Simulation summary

Crystal  Symmetry  Theory  Result  observed
trigonal LiTi₂Ta₆Nb₁₀C₁₅S₆  P-31m, trigonal  DFT-r2SCAN  shear modulus 86 GPa; Young's modulus 209 GPa  -
trigonal SrCaZn₂Ga₂  P-3m1, trigonal  DFT-r2SCAN  shear modulus 38.6 GPa; Young's modulus 91.6 GPa; Poisson ratio 0.19; density 4.87 g/cm³; hydrostatic bulk modulus 47.0 GPa; universal anisotropy index 0.51  -
rhombohedral Y₅CN₄  R-3m, rhombohedral  DFT-r2SCAN  shear modulus 111 GPa; Young's modulus 270 GPa; Poisson ratio 0.22; density 5.66 g/cm³; hydrostatic bulk modulus 159 GPa; universal anisotropy index 0.00  -
beta-Mn-type Pd₃Ag₂S  -  DFT-r2SCAN  shear modulus 23.4 GPa; Young's modulus 66.0 GPa; Poisson ratio 0.41; density 9.75 g/cm³; hydrostatic bulk modulus 124 GPa; universal anisotropy index 0.42  density = 9.9 g/cm³ (coldwellite, calculated from X-ray cell)
tetragonal Rh₄Zn₂SnGe  P4/mmm, tetragonal  DFT-r2SCAN  shear modulus 70.6 GPa; Young's modulus 190 GPa; Poisson ratio 0.34; density 10.7 g/cm³; hydrostatic bulk modulus 199 GPa; universal anisotropy index 1.1  -
tetragonal V₄MoRu  P4/mmm, tetragonal  DFT-r2SCAN  shear modulus 90.7 GPa; Young's modulus 241 GPa; Poisson ratio 0.33; density 8.19 g/cm³; hydrostatic bulk modulus 237 GPa; universal anisotropy index 0.51  -
triclinic La₆Co₅GeC₅  P-1, triclinic  DFT-r2SCAN  shear modulus 29 GPa; Young's modulus 79 GPa  -
tetragonal YTa₂Ga₄  I4/mmm, tetragonal  DFT-r2SCAN  shear modulus 79.3 GPa; Young's modulus 199 GPa; Poisson ratio 0.25; density 9.74 g/cm³; hydrostatic bulk modulus 134 GPa; universal anisotropy index 0.48  -